Simulation summary

PET-OMAD-S+D3(BJ) (machine-learned potential) gives InGa₄PAs₄ in R3m, rhombohedral a conventional cell volume (hexagonal axes) of 675.7 Å³ and a number of atoms in the cell of 30.

r2SCANh gives ZnHfWO₆ (zinc hafnium tungsten oxide) in R3, rhombohedral a volume of the unit cell (hexagonal axes, Z = 3) of 330.8 Å³.

DFT-LDA gives MgZn₃O₄ (magnesium zinc oxide) in P4̄m2, tetragonal a unit cell volume (8 atoms) of 90.18 Å³ and a volume per atom of 11.27 Å³.

r2SCAN+U gives Mg₂Mn₃O₈ (magnesium manganese oxide) in P6₃mc, hexagonal a cell volume of 264.9 Å³ and a number of atoms in the cell of 26.

Vashishta (force field) gives SiO₂ in P6₂22, hexagonal a unit cell volume of 119.9 Å³ and a number of formula units Z of 3.

SevenNet-l3i5 (machine-learned potential) predicts that RuCoNiSi₆ (ruthenium cobalt nickel silicide) in P3m1, trigonal has a conventional cell volume (9 atoms) of 122.8 Å³ and a volume per atom of 13.64 Å³.

GGA-PBEsol gives Sr₂AuO₂Br in R3̄m, rhombohedral a unit cell volume (hexagonal axes, 18 atoms) of 406.7 Å³.

r2SCAN+U+rVV10 predicts that FeIn₂GaO₆ (iron indium gallium oxide) in Pmma, orthorhombic has a cell volume of 463.2 Å³, a number of atoms in the cell of 40 and a volume per atom of 11.58 Å³.